First-principles data

formula	space group	method	result
thortveitite-type indium disilicate	-	GGA-PBEsol	volume of the unit cell (22 atoms) 265.2 Å³
NbWMo2	Fm-3m	LAK	volume of the conventional unit cell 269.6 Å³; number of atoms in the cell 16
Sr3In	No. 225	RPBE	unit-cell volume 670.9 Å³; number of atoms in the cell 16; volume per atom 41.93 Å³
CsRb2Ag3Bi2	R3m	r²SCAN	conventional cell volume (hexagonal axes) 881.8 Å³; number of atoms in the cell 24
Zr6Ru2LiZn3	No. 107	r2SCAN+SOC	cell volume V 431.8 Å³; number of atoms in the cell 24; volume per atom 17.99 Å³
NiVS4	No. 187	PBE+D3(BJ)	conventional cell volume (Z = 1) 97.08 Å³
CaGe2S2	P-3m1	GGA-PBEsol	volume of the unit cell (Z = 1) 120.2 Å³
GeTe	I4/mmm	r2SCAN+rVV10	unit cell volume 212.5 Å³; number of atoms in the cell 8
LiCu2MnCl6	No. 15	r2SCAN+U	unit cell volume 842.0 Å³; number of formula units Z 4; volume per atom 21.05 Å³
Ir3Ag2Cu2	No. 107	SevenNet-0 (machine-learned potential)	conventional cell volume (Z = 2) 205.4 Å³
Pa2CrSi2	No. 55	r²SCAN	unit-cell volume (10 atoms) 192.1 Å³; volume per atom 19.21 Å³
Cd4In2AsPN8	No. 6	r²SCAN	unit-cell volume 223.2 Å³; number of atoms in the cell 16
La4InGa3O12	No. 2	r²SCAN	conventional cell volume 249.3 Å³; number of atoms in the cell 20; volume per atom 12.47 Å³
TlGaSSe	No. 12	r2SCAN+rVV10	conventional cell volume (16 atoms) 393.5 Å³
InAl3P2As2	Pmm2	GFN1-xTB (tight binding)	unit-cell volume 181.2 Å³; number of atoms in the cell 8
Rb2CoF5	No. 123	r2SCAN+U	unit cell volume 299.0 Å³; number of atoms in the cell 16
HfTiSi4	No. 22	PET-OMat-S (machine-learned potential)	volume of the unit cell 366.4 Å³; number of formula units Z 4
Mo2S2SeTe	No. 156	DFT-LDA	conventional cell volume 114.6 Å³; number of atoms in the cell 6
Ta4MoS10	No. 8	r2SCAN+rVV10	unit cell volume (30 atoms) 577.5 Å³
MgSnS2	No. 123	revPBE	unit cell volume 88.85 Å³; number of atoms in the cell 4
Li5PSe	No. 123	HSE12	cell volume V 104.2 Å³; number of atoms in the cell 7
La2Zn3Cd	No. 187	HSE	unit-cell volume 145.4 Å³; number of atoms in the cell 6; volume per atom 24.24 Å³
La6P2Te3S	No. 12	r2SCAN+rVV10	unit-cell volume 722.4 Å³; number of atoms in the cell 24; volume per atom 30.10 Å³
TaRu2	I4/mmm	r²SCAN	volume of the conventional unit cell 92.28 Å³; number of formula units Z 2; volume per atom 15.38 Å³